First-principles data

- Sb2S3 (C2/m), Sn on Sb's site, site 4i at 0.25 0 0.68: r2SCAN+rVV10 with HSE06 band edges (remark: further charges may be stable) transition level ε(-/+) measured from the VBM 0.51 eV, transition level ε(-/+) measured down from the CBM 1.25 eV
- orthorhombic BaAl4S7 (Pmn2_1), F-on-S substitution, 2a site at (0, 0.86, 0.52): r2SCAN with HSE06 band edges transition level ε(-/+) measured from the VBM 3.14 eV, transition level ε(-/+) measured down from the CBM 1.01 eV
- c-Si, Ga–vacancy pair (V_Si–Ga_Si): r2SCAN (remark: at or just beyond a band edge in HSE06) transition level ε(2-/-) measured from the VBM 1.00 eV
- rutile GeO2 (P42/mnm), F on O's site next to N on O's site: r2SCAN (remark: F_O–N_O(+6) may not be converged; F_O–N_O(+4) may not be converged; the host may rearrange around F_O–N_O(+6)) transition level ε(4+/6+) measured from the VBM -0.91 eV
- orthorhombic PbUO4 (Pbcm), F-on-O substitution, 8e site (0.3, 0.09, 0.58): HSE06 transition level ε(0/+) measured from the VBM 1.60 eV, transition level ε(0/+) measured down from the CBM 1.54 eV
- cubic Sr6TiO8 (Fm-3m), Al-on-Ti substitution: r2SCAN with HSE06 band edges (remark: further charges may be stable) transition level ε(-/0) measured from the VBM 1.33 eV, transition level ε(-/0) measured down from the CBM 3.41 eV
- La3AgSiSe7 (P63), Si vacancy: r2SCAN with HSE06 band edges transition level ε(+/2+) measured from the VBM 0.75 eV, transition level ε(+/2+) measured down from the CBM 1.61 eV, transition level ε(0/+) measured from the VBM 0.79 eV, transition level ε(0/+) measured down from the CBM 1.57 eV, transition level ε(2-/0) measured from the VBM 1.11 eV, transition level ε(2-/0) measured down from the CBM 1.25 eV
- cubic K3P6N11 (P4_132), K self-interstitial: HSE06 transition level ε(0/+) measured from the VBM 5.05 eV, transition level ε(0/+) measured down from the CBM 0.34 eV
- orthorhombic SrCaMgSbAs (Cmc2_1), La-on-Sr substitution: r2SCAN+rVV10 with HSE06 band edges transition level ε(0/+) measured from the VBM 1.54 eV, transition level ε(0/+) measured down from the CBM 0.02 eV
- orthorhombic HfO2 (Pca2_1), Mg–Mg defect pair (Mg_Hf–Mg_Hf): HSE06 (remark: Mg_Hf–Mg_Hf(-4) may not be converged) transition level ε(4-/2-) measured from the VBM 2.02 eV, transition level ε(4-/2-) measured down from the CBM 4.06 eV
- Cu2O (Pn-3m), N on O's site next to N on O's site: HSE06 transition level ε(0/+) measured from the VBM 0.10 eV, transition level ε(0/+) measured down from the CBM 1.93 eV, transition level ε(-/0) measured from the VBM 0.52 eV, transition level ε(-/0) measured down from the CBM 1.51 eV, transition level ε(2-/-) measured from the VBM 1.24 eV, transition level ε(2-/-) measured down from the CBM 0.79 eV
- monoclinic BaAs2O6 (C2/c), As vacancy, 4e site (0, 0.69, 0.25): r2SCAN with HSE06 band edges transition level ε(5-/4-) measured from the VBM 3.43 eV, transition level ε(5-/4-) measured down from the CBM 1.57 eV
- coesite (SiO2) (C2/c), interstitial H: HSE06 transition level ε(-/+) measured from the VBM 5.02 eV, transition level ε(-/+) measured down from the CBM 2.68 eV
- ZrMo2O8 (C2/m), N on O's site, site 4i at 0.39 0 0.63: HSE06 (remark: further charges may be stable) transition level ε(-/3+) measured from the VBM 2.32 eV, transition level ε(-/3+) measured down from the CBM 2.11 eV
- diamond-cubic Ge (Fd-3m), F–vacancy defect pair (F_i–V_Ge): HSE06 transition level ε(0/+) measured from the VBM 0.05 eV, transition level ε(0/+) measured down from the CBM 0.70 eV, transition level ε(-/0) measured from the VBM 0.32 eV, transition level ε(-/0) measured down from the CBM 0.43 eV, transition level ε(2-/-) measured from the VBM 0.54 eV, transition level ε(2-/-) measured down from the CBM 0.21 eV
- monoclinic Se2S (C2), Se vacancy: HSE06 (remark: From another starting structure this defect rearranged the whole cell, so a lower form exists, its energies are upper limits, and its levels may be wrong) transition level ε(0/+) measured from the VBM 0.57 eV, transition level ε(0/+) measured down from the CBM 1.48 eV, transition level ε(-/0) measured from the VBM 0.72 eV, transition level ε(-/0) measured down from the CBM 1.32 eV, transition level ε(2-/-) measured from the VBM 1.47 eV, transition level ε(2-/-) measured down from the CBM 0.58 eV
- orthorhombic SrY2O4 (Cmcm), Y on the Sr site: DD-RSH-CAM transition level ε(0/+) measured from the VBM 6.14 eV, transition level ε(0/+) measured down from the CBM 0.03 eV
- rocksalt BaSe, La-on-Ba substitution: HSE06 transition level ε(0/+) measured from the VBM 2.77 eV, transition level ε(0/+) measured down from the CBM 0.04 eV
- SrLaGaO4 (I4mm), interstitial H: r2SCAN with HSE06 band edges transition level ε(-/+) measured from the VBM 3.36 eV, transition level ε(-/+) measured down from the CBM 1.43 eV
- monoclinic KGeH3 (P2_1/m), H vacancy: DD-RSH-CAM (remark: From another starting structure this defect rearranged the whole cell, so a lower form exists, its energies are upper limits, and its levels may be wrong) transition level ε(0/+) measured from the VBM 1.48 eV, transition level ε(0/+) measured down from the CBM 2.64 eV, transition level ε(-/0) measured from the VBM 2.91 eV, transition level ε(-/0) measured down from the CBM 1.21 eV
- bixbyite Y2O3, yttrium–oxygen divacancy (V_Y–V_O): PBE0 (remark: the host may rearrange around v_O–v_Y(+3); the host may rearrange around v_O–v_Y(+2)) transition level ε(2+/3+) measured from the VBM 0.89 eV
- tetragonal Mg2HgCdSe4 (I-42m), Cd vacancy: HSE06 (remark: further charges may be stable) transition level ε(0/2+) measured from the VBM 0.59 eV, transition level ε(0/2+) measured down from the CBM 1.40 eV, transition level ε(2-/0) measured from the VBM 1.07 eV, transition level ε(2-/0) measured down from the CBM 0.91 eV
- trigonal Na14Mg2Te9 (P-3), Na vacancy, Wyckoff site 2c, atomic coordinates 0, 0, 0.25: r2SCAN+rVV10 with HSE06 band edges (remark: further charges may be stable) transition level ε(-/0) measured from the VBM 0.95 eV, transition level ε(-/0) measured down from the CBM 2.08 eV
- B4 ZnO, S–Cu defect pair (S_O–Cu_Zn): r2SCAN (remark: Cu_Zn–S_O can rearrange into a lower defect; at or just beyond a band edge in HSE06) transition level ε(-/0) measured from the VBM 1.60 eV